Calculated properties

[r2SCAN+U] MgCoP4O12 (C2/c, monoclinic): minimum phosphorus–oxygen bond distance d_min = 1.47 Å, minimum magnesium–oxygen bond distance d_min = 2.00 Å, minimum cobalt–oxygen bond distance d_min = 2.03 Å
[r2SCAN] silver subfluoride (Ag2F) (P-3m1), dilute Cu solute (remark: it replaces Ag): solution enthalpy at the solid solubility limit = 0.79 eV, misfit volume ΔV = -4.9 Å³ per solute atom
[r2SCAN] La2YSc (C2/m, monoclinic): asymmetry parameter of the electric field gradient at Sc = 0.40
[PBEsol] PtCuAl6 (P4/mmm, tetragonal), at 3 GPa: calculated band gap Eg = 0.0 eV
[r2SCAN] Co2ZnIn (Pmmm, orthorhombic): average atomic basin volume of cobalt from Bader analysis = 13.3 Å³, average atomic basin volume of zinc from Bader analysis = 12.7 Å³, average atomic basin volume of indium from Bader analysis = 17.1 Å³
[r2SCAN] LiNdP4N8 (Pnma, orthorhombic): c-axis electron effective mass = 1.8 m_e, electron effective mass along b = 1.8 m_e, a-axis electron effective mass = 2.4 m_e
[HSE06] SrYMg4Pt2 (Amm2, orthorhombic), +1% uniaxial strain along [100]: calculated band gap Eg = 0.0 eV
[r2SCAN+rVV10] Y3Bi2Te (Immm, orthorhombic): volume-normalised absorption cross-section of a small spherical particle in water over 400–700 nm = 11 μm²/μm³, volume-normalised absorption cross-section of a small spherical particle in water over 700–1350 nm = 8.8 μm²/μm³
[r2SCAN with HSE06 band edges] IrNb/amorphous HfO2 interface (remark: a learned potential made the glass; doubtful): p-type Schottky barrier height = 3.886 eV
[PBEsol+SOC] HfRhIrZn (F-43m): λe-ph = 0.07, relative contribution of the three lowest phonon branches to λ = 57 %, SC transition temperature (Tc) = 0.00 K, Tc^aniso = 0.00 K, phonon-enhanced Sommerfeld coefficient = 1.0 mJ/(K² mol of formula units), density of states at the Fermi level for both spins = 0.10 per eV per atom
[r2SCAN+rVV10] AgBiSn2Se4 (P2/m): EFG Vzz (Ag) = -0.40 ×10²¹ V/m², asymmetry parameter of the electric field gradient at Ag = 0.98, EFG Vzz (Bi) = -8.07 ×10²¹ V/m², asymmetry parameter of the electric field gradient at Bi = 0.29, size of the Bi NMR quadrupolar coupling CQ = 82.3 MHz, maximum bismuth nuclear quadrupole resonance (NQR) frequency = 13.6 MHz
[r2SCAN] LaCoAl (Pnma, orthorhombic): La 5d orbital occupancy per atom = 2.5, DOS-weighted average of E − EF over occupied La 5d states = -2.09 eV, La 4f orbital occupancy per atom = 0.2, DOS-weighted average of E − EF over occupied La 4f states = -1.17 eV, Co 3d orbital occupancy per atom = 8.0, DOS-weighted average of E − EF over occupied Co 3d states = -1.24 eV